Computed values

r2SCANh gives In<sub>31</sub>AlN<sub>32</sub> [Pm-3m, No. 221] a unit cell volume of 790.4 Å³, a number of atoms in the cell of 64 and a volume per atom of 12.35 Å³.
r2SCAN+rVV10 gives mercuric telluride [F-43m, No. 216] a unit cell volume (Z = 4) of 277.9 Å³.
DFT (r2SCAN) predicts that LiBa<sub>2</sub>UO<sub>4</sub>N [Cmme, No. 67] has a unit cell volume (36 atoms) of 590.0 Å³.
DFT (LDA) predicts that HfSnGeSiO<sub>8</sub> [P-1, No. 2] has a unit cell volume of 122.6 Å³ and a number of atoms in the cell of 12.
DFT (r2SCAN) gives Tl<sub>2</sub>CuAsCl<sub>6</sub> [Fm-3m, No. 225] a unit cell volume of 984.4 Å³ and a number of atoms in the cell of 40.
DFT (r2SCAN) gives CrWO<sub>4</sub> [Cmmm, No. 65] a unit cell volume (Z = 2) of 125.8 Å³ and a volume per atom of 10.48 Å³.
r2SCAN+rVV10 predicts that C<sub>24</sub>H<sub>22</sub>CuN<sub>4</sub>O<sub>4</sub> [P-1, No. 2] has a unit cell volume of 503.8 Å³ and a number of atoms in the cell of 55.
DFT-PBEsol gives HfW3 [P4/mmm] a unit cell volume (Z = 1) of 66.15 Å³ and a volume per atom of 16.54 Å³.
r2SCAN+D3(BJ) gives Sr2CdSe3 [Immm] a unit cell volume (12 atoms) of 332.6 Å³.
hybrid DFT (HSE06) gives Mg<sub>4</sub>Sb<sub>2</sub>N [I4/mmm, No. 139] a unit cell volume of 269.2 Å³ and a number of formula units Z of 2.
optB88-vdW predicts that Mg<sub>3</sub>ZnS<sub>4</sub> [R3m, No. 160] has a unit cell volume (hexagonal axes) of 529.5 Å³ and a number of atoms in the cell of 24.
DFT (r2SCAN) predicts that Na<sub>2</sub>LiSe<sub>3</sub> [Cm, No. 8] has a unit cell volume (Z = 4) of 612.3 Å³.
DFT (r2SCAN) gives Sc3MoN5 [C2/m] a unit cell volume of 820.8 Å³ and a number of atoms in the cell of 72.
DFT (r2SCAN) gives GeNb4S4 [I4/mcm] a unit cell volume (Z = 4) of 1023 Å³.
PET-OMat-S (machine-learned potential) predicts that LiZrNbAg [Pmm2, No. 25] has a unit cell volume (Z = 2) of 146.2 Å³.
DFT (r2SCAN) predicts that perovskite potassium magnesium trifluoride [Pm-3m, No. 221] has a unit cell volume (5 atoms) of 63.10 Å³ and a volume per atom of 12.62 Å³.